Calculated properties

When triclinic C28H30N4O2S2 in No. 2 is calculated with r²SCAN+rVV10, the nearest neighbours (H–N) is 1.03 Å, the nearest neighbours (C–H) is 1.08 Å, the nearest neighbours (C–O) is 1.24 Å, the nearest neighbours (C–N) is 1.34 Å, the nearest neighbours (C–C) is 1.39 Å and the nearest neighbours (C–S) is 1.66 Å.